DFT results

We ran r2SCAN on Ce2CuO2Se2 [P42/nmc] and found that its magnetic moment is 0.14 μB/atom.
We ran r2SCAN+U on B<sub>2</sub>NiO<sub>6</sub>V [No. 2] and found that its magnetic moment is 0.00 μB/atom.
We ran HSE06 on Ca2RuO5 [P212121] and found that its magnetic moment is 0.00 μB/atom.
We ran r2SCAN on F<sub>3</sub>Mo<sub>4</sub>S<sub>14</sub>Sr<sub>3</sub>V<sub>3</sub> [No. 174] and found that its magnetic moment is 0.00 μB/atom.
When IrO<sub>6</sub>Rh<sub>3</sub> [No. 146] is calculated with r2SCAN, the magnetic moment is 0.00 μB/atom.
When Cr<sub>2</sub>MgSe<sub>4</sub> [No. 227] is calculated with r2SCAN, the magnetic moment is 0.86 μB/atom.
When Pt<sub>2</sub>S<sub>6</sub>V [No. 148] (AFM stacking of FM (0001) layers) is calculated with rVV10, the magnetic moment is 0.00 μB/atom.
When the (110) facet of B1 AmP (t<sub>film</sub> = 8.0 Å) is calculated with HSEsol, the magnetic moment is 3.00 μB/atom.